{"formula": "Ca3CdF4Cl4", "sg": "Pm", "xc": "HSE06+D3(BJ)", "volume of the unit cell [Å³]": 235.1, "number of formula units Z": 1}
{"formula": "Ni2GaBi", "sg": "Pmc21", "xc": "PET-MAD-S 1.6 (machine-learned potential)", "cell volume V (8 atoms) [Å³]": 130.5}
{"formula": "Hg3ZnS4", "sg": "I-42m", "xc": "HSE06", "unit-cell volume (16 atoms) [Å³]": 389.7}
{"formula": "kröhnkite-type Na2Fe(SO4)2·2H2O", "xc": "r2SCAN+U", "cell volume (Z = 2) [Å³]": 387.2}
{"formula": "Ba2CoAl", "sg": "R3m", "xc": "HSE06", "volume of the unit cell (hexagonal axes) [Å³]": 430.7, "number of formula units Z": 3, "volume per atom [Å³]": 35.89}
{"formula": "Mg7Cd7Zn13SnTe28", "sg": "C2", "xc": "HSEsol", "conventional cell volume [Å³]": 3482, "number of formula units Z": 2, "volume per atom [Å³]": 31.09}
{"formula": "AuNiPdSn", "sg": "P3m1", "xc": "PET-MAD-S 1.6 (machine-learned potential)", "cell volume [Å³]": 72.77, "number of atoms in the cell": 4, "volume per atom [Å³]": 18.19}
{"formula": "Mg2CdZnTe4", "sg": "I-4", "xc": "PET-OMAD-S (machine-learned potential)", "cell volume [Å³]": 514.4, "number of formula units Z": 2, "volume per atom [Å³]": 32.15}